First-principles data

TiO2 (titanium dioxide) (P6222) by MACE-MPA-0 (machine-learned potential) => unit cell volume 182.1 Å³, number of atoms in the cell 9
SiGe2C (P3m1) by r2SCAN+rVV10 => unit cell volume (8 atoms) 142.2 Å³